| Crystal | Space group | Method | Result |
|---|---|---|---|
| InAgSi<sub>2</sub>O<sub>6</sub> | I-42m, #121 | SevenNet-l3i5+D3(BJ) (machine-learned potential) | unit cell volume 183.7 Å³; number of atoms in the cell 20 |
| RbHf<sub>2</sub>NbN<sub>4</sub> | P6<sub>3</sub>mc, #186 | r2SCAN meta-GGA | unit cell volume (Z = 2) 212.8 Å³ |